Simulation summary

Mg2Hg2Se3Te in R3m | PET-OMat-S (machine-learned potential) | volume 30 Å³ per atom
ScPtCu<sub>2</sub> in No. 123, at 10 GPa | hybrid DFT (HSE06) (remark: without LO-TO splitting) | top optical phonon 265 cm⁻¹
SrHfSb<sub>2</sub> in No. 166 | r2SCAN+rVV10 | interband ε2 (3 eV) 10 | interband ε2 (5 eV) 8.7
Sc2TiB6 in P6/mmm | DFT (r2SCAN) | states at the Fermi level 0.27 per eV per atom